Simulation summary

According to r²SCAN, tetragonal copper iron sulfide Cu3FeS4 (space group I-42m, tetragonal) has a magnetic moment of 0.38 μB per atom.
At the r²SCAN level, trigonal yttrium palladium germanide Y2Pd12Ge7 (space group P-3, trigonal) shows a density of 9.41 g/cm³, an energy above competing phases of -2 meV/atom, a cohesive energy of 4.72 eV/atom and a states at Fermi level of 0.29 per eV per atom.
At the HSE level, a (20-1)-oriented monoclinic Sb2S3 surface (space group C2/m, monoclinic) (outermost layer Sb, subsurface Sb and S, from the bulk band edges) shows a surface electron affinity of 3.80 eV.
According to r2SCAN+U shifted to the HSE06 gap, trirutile LiFe2F6 (space group P42nm, tetragonal) has a refractive index at 589 nm (across c) of 1.61 and a refractive index at 589 nm (along c) of 1.57.
At the r2SCAN+rVV10 with HSE06 band edges level, a S vacancy defect (Vac_S) in monoclinic ordered SiSe1.5S0.5 (space group Cm, monoclinic) shows a transition level above valence band (0/-1) of 2.66 eV and a transition level below conduction band (0/-1) of 0.23 eV.
According to HSE, tetragonal ordered Hg0.5Cd0.5S (space group P-4m2, tetragonal) has a calculated band gap of 1.23 eV.
At the r2SCAN+rVV10 level, orthorhombic Ba4Ir intermetallic (space group Cmmm, orthorhombic) shows a shear modulus of 4.9 GPa, a Young's modulus of 12.8 GPa, a Poisson ratio of 0.31, a density of 4.80 g/cm³, a hydrostatic bulk modulus of 10.5 GPa and a universal anisotropy index of 5.5.
At the r2SCAN+U and HSE06 level, triclinic zinc scandium vanadium oxide ZnSc2VO6 (space group P1, triclinic) shows a static dielectric constant of 21.7.
At the r²SCAN level, Ba3Cu2Ga3 (space group C2/m) shows a states at the Fermi level per eV per atom of its element (Ba 5d) of 0.58, a states at the Fermi level per eV per atom of its element (Cu 3d) of 0.12, a states at the Fermi level per eV per atom of its element (Ga 4s) of 0.049 and a states at the Fermi level per eV per atom of its element (Ga 4p) of 0.86.
According to r2SCAN+U, monoclinic cesium barium cobalt oxide Cs2BaCo2O6 (space group C2/m, monoclinic) has a hole mass (along a) of 2.1 m_e and a hole mass (along b) of 11 m_e.
According to r²SCAN, Hf2ON2 (space group P1) has a nearest neighbours (Hf–N) of 2.03 Å and a nearest neighbours (Hf–O) of 2.11 Å.
According to r²SCAN, cubic Ti6RhAu intermetallic (space group Pm-3, cubic) has a plasma frequency of 3.03 eV, a rms Fermi velocity of 2.62 ×10⁵ m/s, a resistivity times mean free path of 14.9 ×10⁻¹⁶ Ω m² and a spin polarisation of current of 16 %.
At the r²SCAN level, CoCd3O4 (space group Pmmm) (remark: doubtful: the run may have ended in a false, metastable or unconverged electronic or spin state) shows a density of states within about 0.4 eV of the Fermi level of 0.298 states/eV per atom and a highest zone-centre vibration of the computed cell of 498.0 cm⁻¹.
At the HSE level, S on O's site in bixbyite In2O3 (space group Ia-3) (remark: further charges may be stable) shows a transition level above valence band (+4/+2) of 1.14 eV, a transition level below conduction band (+4/+2) of 1.45 eV, a transition level above valence band (+2/0) of 1.54 eV and a transition level below conduction band (+2/0) of 1.06 eV.
At the r²SCAN level, YRh4Ga3 (space group R-3m) shows a permittivity at 633 nm (ε1) of 3.4 and a permittivity at 633 nm (ε2) of 22.
According to r2SCAN+D4, orthorhombic ordered BaSe0.25Te0.75 (space group Pmmm, orthorhombic) (at 6 GPa) has a lowest optical phonon at the zone centre (negative if imaginary) of 37.65 cm⁻¹, a mean electronic relative permittivity of 5.771 and a long-wavelength refractive index (mean over directions) of 2.402.